| Compound | Symmetry | Theory | Result |
|---|---|---|---|
| GeSiO4 | Fmmm, no. 69 | rigid-ion Morse (force field) | volume of the conventional unit cell 940.1 Å³; number of formula units Z 8 |
| Mg2PbSiBi4 | I-4, no. 82 | r2SCAN+SOC | volume of the unit cell 583.4 Å³; number of formula units Z 2 |
| silicon carbide | P3m1, no. 156 | DFT (PBE) | unit cell volume 64.94 Å³; number of formula units Z 3; volume per atom 10.82 Å³ |
| MgCoNi12Si11 | Pmm2 | DFT (r2SCAN) | conventional cell volume 303.0 Å³; number of atoms in the cell 25 |
| AuCu intermetallic | I41/amd, no. 141 | EAM (force field) | conventional cell volume (Z = 4) 113.0 Å³; volume per atom 14.13 Å³ |
| Mg2ScTi3S8 (magnesium scandium titanium sulfide) | R-3m, no. 166 | DFT (r2SCAN) | conventional cell volume (hexagonal axes) 854.3 Å³; number of atoms in the cell 42 |
| senarmontite (antimony(III) oxide) | - | optB86b-vdW | volume of the unit cell 1382 Å³; number of atoms in the cell 80 |
| Ti3Fe4Si (titanium iron silicide) | Im-3m, no. 229 | DFT (r2SCAN) | cell volume V 191.2 Å³; number of formula units Z 2; volume per atom 11.95 Å³ |
| W4GeP3 | Pm, no. 6 | SCAN | conventional cell volume 117.2 Å³; number of formula units Z 1 |
| Pt7Sn3Se12 (platinum tin selenide) | Pm, no. 6 | DFT (r2SCAN) | unit cell volume 534.4 Å³; number of atoms in the cell 22 |
| Mg2AgAu4In intermetallic | R-3m, no. 166 | DFT (r2SCAN) | unit cell volume (hexagonal axes) 432.2 Å³; number of formula units Z 3; volume per atom 18.01 Å³ |
| Cs2UI6 (cesium uranium iodide) | P-3m1, no. 164 | DFT (r2SCAN) | volume of the unit cell (9 atoms) 432.2 Å³ |
| Ge5Si | Imm2, no. 44 | DFT (r2SCAN) | unit cell volume 267.7 Å³; number of formula units Z 2; volume per atom 22.31 Å³ |
| SnSi3 | P3m1 | DFT (PBE) | conventional cell volume (4 atoms) 95.88 Å³; volume per atom 23.97 Å³ |
| LiMgRh8Zn2Ga4 | I4/mmm, no. 139 | DFT (r2SCAN) | volume of the conventional unit cell (32 atoms) 428.7 Å³ |
| AgMg2AlO4 (silver magnesium aluminum oxide) | I-42m, no. 121 | PET-OMat-S (machine-learned potential) | conventional cell volume (Z = 2) 201.5 Å³ |
| BaRu2 | P6/mmm | DFT (r2SCAN) | cell volume 77.31 Å³; number of atoms in the cell 3 |
| ScAl2N3 (scandium aluminum nitride) | Imm2, no. 44 | DFT (PBEsol) | cell volume V (12 atoms) 139.6 Å³ |
| Fe3Ni intermetallic | C2/m, no. 12 | PET-OMat-S (machine-learned potential) | unit cell volume (8 atoms) 92.24 Å³ |
| Al3PAs2 | Imm2, no. 44 | GFN1-xTB (tight binding) | volume of the unit cell 258.0 Å³; number of formula units Z 2 |
| Fe9ZnGe2 | I4/mmm | DFT (r2SCAN) | unit-cell volume 290.4 Å³; number of atoms in the cell 24 |
| BaPbCl4 | I41/amd | DFT (r2SCAN) | unit-cell volume (Z = 4) 737.5 Å³; volume per atom 30.73 Å³ |
| Ca3N4 (calcium nitride) | P-1, no. 2 | DFT (r2SCAN) | cell volume (14 atoms) 216.4 Å³ |
| V6B3C | Amm2, no. 38 | MS-B86bl | volume of the conventional unit cell 192.9 Å³; number of formula units Z 2 |